First-principles data

hybrid DFT (HSE06) run on Cs3Mo2I9 (space group P63/mmc) finished: theoretical smallest direct gap = 2.74 eV
r2SCAN shifted to the HSE06 gap run on K3CmF8 (space group I4/mmm) finished: real part of the refractive index at 589 nm with the electric field perpendicular to c = 1.80, c-axis refractive index at 589 nm = 1.24
r2SCAN with HSE06 band edges run on Ba2BN2F (space group Pnma), V(Ba) defect, multiplicity 4, Wyckoff letter c, fractional position 0.18, 0.25, 0.51 finished: no. of unpaired e⁻ (charge -1) = 1, no. of unpaired e⁻ (charge -2) = 0.00
HISS run on Ta3NbHf2C6 (space group P3m1), fixed Ta3NbTi2C6 cell finished: theoretical band gap = 0.0 eV
r2SCAN+rVV10 run on Pmmn Ag3Sn(100) on Cmce Ga(001) finished: work of separation per unit area = 1.26 J/m^2, minimum atom–atom distance between film and substrate = 2.56 Å, contact potential difference Φ(Ag3Sn) − Φ(Ga) = 0.37 eV
DFT (r2SCAN) run on ZrTi2Nb (space group P4/mmm) finished: largest on-site spin moment (sphere-integrated) = 1.11 Bohr magnetons
r2SCAN+DMFT at 600 K with a fixed double counting run on La4Co5Ru (space group C2), double counting: fixed, bands: r2scan, kelvin: 600 finished: magnetic-ion contribution to the states at the poorer edge of the DMFT gap (0 if there is no gap or a wide band sets it) = 0.00 %
hybrid DFT (HSE06) run on CaZrN2O8 (space group P-3) finished: theoretical minimum vertical band gap = 5.012 eV, hole effective mass (harmonic mean over directions) = 1.754 m₀
DFT (r2SCAN) run on GdRuGa3 (space group Pm-3m) finished: elastic stiffness C11 = 181 GPa, elastic stiffness C12 = 87.2 GPa, elastic stiffness C44 = 81.8 GPa
r2SCAN+rVV10 run on rhombohedral CaCO3(0001)/trigonal HfSe2(0001) finished: work of separation per unit area = 0.21 J/m^2, minimum atom–atom distance between film and substrate = 3.02 Å, dipole potential step across the interface = 0.33 eV
DFT (r2SCAN) run on TiVMoPt (space group F-43m), (110) surface, 6.5 Å film finished: average DOS within approximately ±0.2 eV of the Fermi level = 0.964 states/eV per atom
RPBE run on La2Ni2Se (space group R-3m), (01-15) surface finished: E_ads(N) from RPBE = -1.00 eV
DFT (r2SCAN) run on Ni8Au (space group I4/mmm) finished: fractional change in magnetic moment per fractional change in volume = 0.63, bulk modulus (K) = 207 GPa
DFT (r2SCAN) run on Ca4ZrTi3Si4O20(01-1) slab (space group P-1), O termination above O and Ca2Si2O2 finished: filled surface-state position with respect to the VB maximum = 0.96 eV, isotropic part of the surface stress tensor (positive for tension) = 1.9 N/m
DFT-PBEsol run on Ca3Al4Sn2 (space group P-62m) finished: formation enthalpy = -0.4 eV atom⁻¹
r2SCAN+U run on Lu2MgFeO6 (space group P-1) finished: separation of the two highest valence bands in the VBM spin channel = 0.43 eV
r2SCAN with HSE06 band edges run on Li2TaNbO6 (space group R3), F(O) defect, 9b position, fractional coordinates 0.05, 0.34, 0.78, optimal growth conditions for forming the defect (remark: further charges may be stable) finished: formation energy E_f of the defect with charge +1 for a Fermi level at the top of the valence band = -3.39 eV, formation energy E_f of the defect with charge 0 for a Fermi level at the top of the valence band = 0.93 eV
r2SCAN+U+rVV10 run on Cs3K3MnCl8 (space group R-3m) finished: E_hull = 59 meV per atom, theoretical density = 2.66 g/cm³
hybrid DFT (HSE06) run on Ge3Te2Se (space group P3m1), (10-10) surface, ending in half a plane of GeSe over GeTe, from the bulk band edges finished: VBM depth below vacuum = 4.7 eV
r2SCAN+rVV10 run on 3R-tantalum carbosulfide finished: average net Bader charge per Ta atom = 1.94 e, average net Bader charge per C atom = -2.04 e, average net Bader charge per S atom = -0.92 e
DFT (r2SCAN) run on Ba2LaCu5S6 (space group C2/m) finished: electron Fröhlich coupling constant = 1.60, binding energy of the electron polaron = 43 meV, electron polaron effective mass = 1.1 m₀, hole polaron coupling constant (Froehlich alpha) = 1.89, hole polaron binding energy = 51 meV, polaron-renormalized hole effective mass = 1.6 m₀
r2SCAN+SOC run on CaIr2P2 (space group P3221), electrons (remark: The undoped crystal's own electrons and holes change the coefficient by 10 μV/K or more up to 10¹⁸ per cm³ at 300 K, up to 10¹⁹ at 600 K and up to 10²⁰ at 900 K, and the second set's often at heavier doping and lower temperature too. Those values hang on the gap, and on giving electrons and holes the same relaxation time. r2SCAN usually makes a gap too narrow. HSE06 gives these bands a gap of 0.57 eV) finished: 300 K Seebeck coefficient when doped to 1e+18 carriers per cubic centimeter = -569 μV K⁻¹, 300 K Seebeck coefficient when doped to 1e+19 carriers per cubic centimeter = -390 μV K⁻¹, 300 K Seebeck coefficient when doped to 1e+20 carriers per cubic centimeter = -210 μV K⁻¹, 300 K Seebeck coefficient when doped to 1e+21 carriers per cubic centimeter = -88 μV K⁻¹
DFT (r2SCAN) run on ScHf3Zr3N8 (space group R-3m) finished: Hf quadrupolar coupling magnitude = 493 MHz, highest ν_NQR(Hf) = 96.4 MHz, zirconium electric field gradient (Vzz) = -2.55 ×10²¹ V/m², asymmetry parameter of the electric field gradient at Zr = 0.78, Zr quadrupolar coupling magnitude = 10.9 MHz, highest ν_NQR(Zr) = 2.98 MHz
DFT (r2SCAN) run on SrCa3Ti3VN8 (space group Pmm2) finished: largest atomic magnetic moment = 0.58 Bohr magnetons, μ_0M_s = 0.00 T, spin polarization ratio at the Fermi energy (absolute value) = 0.00 %